First-principles data

Crystal, Method, Gibbs energy of GB segregation [eV], Segregation energy at the most favourable site [eV], Volume misfit of the solute atom [Å^3]
W in Ni at 550 K, r²SCAN, -0.230, -0.294, 5.21
lead in tungsten at 650 K, r²SCAN, -2.142, -2.566, 5.852
Mg in Al at 400 K, r²SCAN, -0.342, -0.421, 5.55
chlorine in silver at 500 K, r²SCAN, -0.496, -0.677, 6.50